First-principles data

compound & symmetry & method & lowest optical phonon frequency at Γ (imaginary shown as negative) [cm^-1] \\
\hline
Sn2Mg3S2 & #166 & r2SCAN & -66.78 \\